Calculated properties

TaCuRb2Se4 [Fddd] by HSE06 hybrid DFT -> unit cell volume (64 atoms) 2074 Å³
Co3V [P6_3/mmc] by DFT (PBE) -> unit cell volume (24 atoms) 259.9 Å³
CsCl-type MoTa by r2SCAN meta-GGA -> unit cell volume (2 atoms) 33.35 Å³
SnInCu [R-3m] by r²SCAN+SOC -> unit cell volume (hexagonal axes, 18 atoms) 384.1 Å³
ZrPtSn [F-43m] by PET-OMat-S (machine-learned potential) -> unit cell volume 263.4 Å³, number of atoms in the cell 12, volume per atom 21.95 Å³
AgH4C2N3Te2 [P2_1/c] by DFT-LDA -> unit cell volume (48 atoms) 711.7 Å³, volume per atom 14.83 Å³
WCdSr2O6 [P2_1/c] by r²SCAN+rVV10 -> unit cell volume 270.6 Å³, number of atoms in the cell 20
AuCsO2 [Pnma] by DFT (PBE) -> unit cell volume 424.3 Å³, number of formula units Z 4
CuAuZr [I4mm] by MS-B86bl -> unit cell volume (Z = 2) 101.7 Å³
GaZn2PN4 [I-4] by DFT (PBEsol) -> unit cell volume 168.8 Å³, number of formula units Z 2
CuLiO2 [C2/m] by r²SCAN+rVV10 -> unit cell volume 73.04 Å³, number of atoms in the cell 8, volume per atom 9.130 Å³
In2GeSTe2 [P3m1] by PET-MAD-S 1.6 (machine-learned potential) -> unit cell volume (Z = 1) 164.1 Å³